Calculated properties

Zn₂SnSe₄ [I4̄, No. 82], Zn_{Sn}; r2SCAN+rVV10 with HSE06 band edges (remark: further charges may be stable); no. of unpaired electrons for defect charge -1: 1; no. of unpaired electrons for defect charge -2: 0.00